crystal & space group & system & method & remark & result \\
\hline
ferroelectric orthorhombic hafnium oxide & - & Sc_Hf-Y_Hf associate & r2SCAN meta-GGA & the host may rearrange around Sc_Hf–Y_Hf(0) & transition level above valence band (0/-2) 0.21 eV \\
monoclinic zirconia & - & Ga_Zr & HSE06 hybrid DFT & the host may rearrange around Ga_Zr(+1); the host may rearrange around Ga_Zr(+2) & transition level above valence band (+2/+1) 0.26 eV; transition level below conduction band (+2/+1) 4.95 eV \\
orthorhombic Ba2Ge2Te5 & #33 & Br_Te, 4a position with (x, y, z) = (0.08, 0.7, 0.55) & DD-RSH-CAM & further charges may be stable & transition level above valence band (+1/-1) 1.23 eV; transition level below conduction band (+1/-1) 0.26 eV \\
C18H12Lu2O14 & P-1 & O vacancy, site 2i at 0.36 0.55 0.33 & r2SCAN+rVV10 with HSE06 band edges & - & transition level above valence band (+2/0) 1.69 eV; transition level below conduction band (+2/0) 2.63 eV \\
orthorhombic Ba4MgSi2N6 & #70 & Al_Si & r2SCAN with HSE06 band edges & further charges may be stable & transition level above valence band (0/-1) 0.60 eV; transition level below conduction band (0/-1) 1.96 eV \\
rhombohedral Li7NbO6 & #146 & substitutional vanadium impurity at the lithium site, 9b (0.01, 0.39, 0.46) & r2SCAN with HSE06 band edges & The perfect crystal gains by a distortion that a defect or a carrier set off in another calculation, so it is probably unstable at 0 K, and these numbers are for the undistorted form & transition level above valence band (+4/+3) 1.87 eV; transition level below conduction band (+4/+3) 3.49 eV; transition level above valence band (+3/+2) 2.44 eV; transition level below conduction band (+3/+2) 2.92 eV; transition level above valence band (+2/+1) 3.53 eV \\
orthorhombic Ba4AgAuO6 & #63 & Ag_Ba, 8e site (0.35, 0, 0) & DD-RSH-CAM & - & transition level above valence band (0/-1) 0.61 eV; transition level below conduction band (0/-1) 3.34 eV; transition level above valence band (-1/-3) 2.63 eV; transition level below conduction band (-1/-3) 1.31 eV \\
BaZn2(PO4)2 & P21/c & Mn on Zn's site, site 4e at 0.43 0.07 0.71 & r2SCAN with HSE06 band edges & - & transition level above valence band (+2/+1) 0.82 eV; transition level below conduction band (+2/+1) 5.29 eV; transition level above valence band (+1/0) 2.29 eV; transition level below conduction band (+1/0) 3.83 eV \\